When CeMoO4Cl in Pc is calculated with vdW-DF-cx, the cell volume V is 421.7 Å³, the number of atoms in the cell is 28 and the volume per atom is 15.06 Å³.
We ran PET-OMat-S+D3(BJ) (machine-learned potential) on Sc2S2Se in Immm and found that its cell volume V is 218.8 Å³ and its number of formula units Z is 2.